DFT results

r²SCAN+U gives CrSnMoO6 [P4_2nm] a field gradient Vzz (Mo) of 9.71 ×10²¹ V/m², a field gradient's asymmetry (Mo) of 0.80, a quadrupole coupling size (Mo) of 5.17 MHz and a highest NQR line (Mo) of 1.41 MHz.
r2SCAN gives Ca3Cu4Zn2 [C2/m] a field gradient Vzz (Zn) of 6.85 ×10²¹ V/m², a field gradient's asymmetry (Zn) of 0.25, a quadrupole coupling size (Zn) of 20.2 MHz and a highest NQR line (Zn) of 5.99 MHz.
r2SCAN gives V6CoGe [Pm-3] a field gradient Vzz (V) of -3.30 ×10²¹ V/m², a field gradient's asymmetry (V) of 0.82, a quadrupole coupling size (V) of 4.15 MHz, a highest NQR line (V) of 0.825 MHz, a field gradient Vzz (Co) of 1.14 ×10²¹ V/m² and a field gradient's asymmetry (Co) of 0.42.
r2SCAN predicts that Rb2NaTlF6 [Fm-3m] has a field gradient Vzz (Rb) of 0.00 ×10²¹ V/m², a field gradient Vzz (Na) of 0.00 ×10²¹ V/m², a field gradient Vzz (Tl) of 0.00 ×10²¹ V/m², a field gradient Vzz (F) of 8.87 ×10²¹ V/m² and a field gradient's asymmetry (F) of 0.00.
r2SCAN predicts that LiEu4B3N6 [Im-3m] has a field gradient Vzz (Li) of 0.00 ×10²¹ V/m², a field gradient Vzz (Eu) of -18.1 ×10²¹ V/m², a field gradient's asymmetry (Eu) of 0.00, a quadrupole coupling size (Eu) of 394 MHz, a highest NQR line (Eu) of 118 MHz and a field gradient Vzz (B) of -3.39 ×10²¹ V/m².
r2SCAN predicts that Fr2TlNbO4 [I-4] has a field gradient Vzz (O) of -0.93 ×10²¹ V/m², a field gradient's asymmetry (O) of 0.38, a quadrupole coupling size (O) of 0.574 MHz and a highest NQR line (O) of 0.168 MHz.
r2SCAN gives LaNbSi [I4/mmm] a field gradient Vzz (Si) of -0.10 ×10²¹ V/m² and a field gradient's asymmetry (Si) of 0.74.
r²SCAN+U+rVV10 gives Fr2VBr6 [I4/mmm] a field gradient Vzz (Fr) of -3.19 ×10²¹ V/m², a field gradient's asymmetry (Fr) of 0.37, a field gradient Vzz (V) of 9.11 ×10²¹ V/m², a field gradient's asymmetry (V) of 0.05, a quadrupole coupling size (V) of 11.5 MHz and a highest NQR line (V) of 2.45 MHz.
r2SCAN predicts that Ti4InGaC2 [P-6m2] has a field gradient Vzz (In) of -23.4 ×10²¹ V/m², a field gradient's asymmetry (In) of 0.00, a quadrupole coupling size (In) of 437 MHz, a highest NQR line (In) of 72.8 MHz, a field gradient Vzz (Ga) of -16.1 ×10²¹ V/m² and a field gradient's asymmetry (Ga) of 0.00.
r2SCAN gives SrMg2Cu [Cmcm] a field gradient Vzz (Sr) of 3.01 ×10²¹ V/m², a field gradient's asymmetry (Sr) of 0.40, a quadrupole coupling size (Sr) of 22.2 MHz, a highest NQR line (Sr) of 3.65 MHz, a field gradient Vzz (Mg) of 0.89 ×10²¹ V/m² and a field gradient's asymmetry (Mg) of 0.85.
r2SCAN gives ZnAs (zinc monoarsenide) [Imm2] a field gradient Vzz (Zn) of 5.48 ×10²¹ V/m², a field gradient's asymmetry (Zn) of 0.24, a quadrupole coupling size (Zn) of 16.2 MHz, a highest NQR line (Zn) of 4.79 MHz, a field gradient Vzz (As) of 25.3 ×10²¹ V/m² and a field gradient's asymmetry (As) of 0.10.
r2SCAN gives CaW2Si2C [P4/mmm] a field gradient Vzz (Ca) of -2.31 ×10²¹ V/m², a field gradient's asymmetry (Ca) of 0.00, a quadrupole coupling size (Ca) of 2.28 MHz, a highest NQR line (Ca) of 0.488 MHz, a field gradient Vzz (W) of 45.8 ×10²¹ V/m² and a field gradient's asymmetry (W) of 0.60.
r2SCAN predicts that γ''-NbNi3 has a field gradient Vzz (Nb) of -0.31 ×10²¹ V/m², a field gradient's asymmetry (Nb) of 0.00, a quadrupole coupling size (Nb) of 2.42 MHz and a highest NQR line (Nb) of 0.404 MHz.
r2SCAN predicts that AgInW2O8 (silver indium tungsten oxide) [C2/c] has a field gradient Vzz (W) of 22.5 ×10²¹ V/m² and a field gradient's asymmetry (W) of 0.38.
r2SCAN gives KNbS6 [Cc] a field gradient Vzz (K) of 1.10 ×10²¹ V/m², a field gradient's asymmetry (K) of 0.60, a quadrupole coupling size (K) of 1.60 MHz, a highest NQR line (K) of 0.848 MHz, a field gradient Vzz (Nb) of 3.38 ×10²¹ V/m² and a field gradient's asymmetry (Nb) of 0.69.
r2SCAN predicts that Ti3NbAu2C2 [P3m1] has a field gradient Vzz (Nb) of 5.52 ×10²¹ V/m², a field gradient's asymmetry (Nb) of 0.00, a quadrupole coupling size (Nb) of 42.7 MHz and a highest NQR line (Nb) of 7.12 MHz.